Computed values

[r²SCAN+rVV10 fit to orders, Monte Carlo] RbCr2AsSe2 (P-6m2), transition: Néel: antiferromagnetic ordering temperature T_N by total-energy mapping = 343 K
[r²SCAN+U fit to orders, Monte Carlo] tetragonal Li3MnFe2F12 (I41md, #109), transition: Néel: antiferromagnetic ordering temperature T_N by total-energy mapping = 91 K
[r²SCAN+U fit to orders, Monte Carlo] marokite (CaMn2O4): antiferromagnetic ordering temperature T_N by total-energy mapping = 148 K; vs experiment: Néel temperature 225 K (orthorhombic)
[r²SCAN fit to orders, Monte Carlo] monoclinic Sr2GeTcO6 (P2/c, #13), transition: Néel: antiferromagnetic ordering temperature T_N by total-energy mapping = 656 K
[r²SCAN+U fit to orders, Monte Carlo] tetragonal Mn2GeO6 (P42/mnm, #136), transition: Néel: antiferromagnetic ordering temperature T_N by total-energy mapping = 46 K
[r²SCAN+U fit to orders, Monte Carlo] CsCo2F7 (P4/mmm): antiferromagnetic ordering temperature T_N by total-energy mapping = 388 K
[r²SCAN fit to orders, Monte Carlo] rhombohedral BaNi2(PO4)2 (R-3, #148), transition: Néel: antiferromagnetic ordering temperature T_N by total-energy mapping = 15 K; vs experiment: Néel temperature 23.5 K (single crystal, elastic neutron scattering)
[r²SCAN+U fit to orders, Monte Carlo] tetragonal perovskite BiCoO3: antiferromagnetic ordering temperature T_N by total-energy mapping = 354 K; vs experiment: Néel temperature 470 K (C-type)
[r²SCAN+U fit to orders, Monte Carlo] cubic FeF3 (Pm-3m, #221): antiferromagnetic ordering temperature T_N by total-energy mapping = 465 K; vs experiment: FeF3 (R-3c): Néel temperature 362 K (single crystal, approximate; canted antiferromagnet)
[r²SCAN+U fit to orders, Monte Carlo] orthorhombic KFe2OF5 (Immm, #71): antiferromagnetic ordering temperature T_N by total-energy mapping = 487 K
[r²SCAN+rVV10 fit to orders, Monte Carlo] rhombohedral TlCoBr3 (R-3c, #167): antiferromagnetic ordering temperature T_N by total-energy mapping = 326 K
[r²SCAN+U fit to orders, Monte Carlo] cubic NiO (Fm-3m, #225), transition: Néel: antiferromagnetic ordering temperature T_N by total-energy mapping = 329 K; vs experiment: Néel temperature 523 K (first-order transition)
[r²SCAN+U fit to orders, Monte Carlo] orthorhombic LaFeO3, transition: Néel: antiferromagnetic ordering temperature T_N by total-energy mapping = 612 K; vs experiment: Néel temperature 738 K